Calculated properties

compound	symmetry	method	calculated VBM–CBM gap [eV]
PtCuSe3	C2/m, no. 12	HSE06	0.00
NiCs3H5	P4/mbm, no. 127	r2SCAN	1.89